Within MACE-MPA-0 (machine-learned potential), WMoC in P-3m1 is found to have a conventional cell volume (6 atoms) of 75.18 Å³ and a volume per atom of 12.53 Å³. Within SevenNet-l3i5 (machine-learned potential), ZnCdS2 in P-4m2 is found to have a conventional cell volume of 92.17 Å³ and a number of formula units Z of 1. LiSeO3F in C2/m was studied in SevenNet-l3i5+D3(BJ) (machine-learned potential), where its conventional cell volume (24 atoms) equals 332.5 Å³. BaCu2InS4 in I-42m was studied in r²SCAN, where its conventional cell volume (16 atoms) equals 356.5 Å³ and its volume per atom equals 22.28 Å³. Within LDA, MgZn2SeTe2 in I-4m2 is found to have a conventional cell volume of 328.4 Å³ and a number of atoms in the cell of 12. Within PET-OMat-S (machine-learned potential), MgCdS2 in P3m1 is found to have a conventional cell volume (4 atoms) of 98.45 Å³. Within PET-MAD-S 1.6 (machine-learned potential), HfThF8 in I-4m2 is found to have a conventional cell volume of 272.7 Å³ and a number of atoms in the cell of 20. Within r²SCAN, Hf2As in Pnnm is found to have a conventional cell volume of 703.4 Å³, a number of formula units Z of 12 and a volume per atom of 19.54 Å³. zinc blende SiGe was studied in r²SCAN, where its conventional cell volume equals 171.6 Å³ and its number of formula units Z equals 4. Within r²SCAN+U, Li3Cr2O5 in P-1 is found to have a conventional cell volume (20 atoms) of 170.4 Å³. Within r²SCAN, Li2BaMg2Si2 in R-3m is found to have a conventional cell volume (hexagonal axes, Z = 3) of 472.9 Å³. Y4AgIn in P4/mmm was studied in GGA-PBEsol, where its conventional cell volume equals 161.2 Å³ and its number of formula units Z equals 1.